Calculated properties

1. InGa3Al2P2As4 [P1]: r2SCAN average distance between In and its 4 nearest neighbours 2.584 angstrom